DFT results

- Au2Ge2ScY (No. 156): SCAN (remark: doubtful: it includes the strain energy of another functional's geometry) heat of formation -1.0 eV per atom